1. CsKGe2Br6 [Pm]: r²SCAN cell volume V 365.1 Å³, number of formula units Z 1
2. Y3Sc2Al5B20 [Cmmm]: r²SCAN cell volume V (Z = 4) 1183 Å³